We ran r²SCAN with HSE06 band edges on Si(Ga) in Al2GaCu3Se6 [C2, no. 5] (in the growth regime where the defect forms most readily) (remark: further charges may be stable) and found that its formation energy (charge +1, Fermi level at VBM) is -0.22 eV, its formation energy (charge 0, Fermi level at VBM) is 1.53 eV and its formation energy (charge -1, Fermi level at VBM) is 3.16 eV.

We ran HISS+SOC on ordered BaMg0.5Cd0.5Pt2In [C222, no. 21] and found that its calculated E_gap is 0.00 eV.

When ordered Mg0.75Cd0.25O [Pm-3m, no. 221] is calculated with HSE06, the calculated direct band gap is 4.80 eV.

We ran r²SCAN+DMFT at 600 K with a fixed double counting on PdFe3Ba2As4 [Ibam, no. 72] (double counting: fixed, bands: r2scan, kelvin: 600) and found that its magnetic-ion contribution to the states at the poorer edge of the DMFT gap (0 if there is no gap or a wide band sets it) is 0.00 %.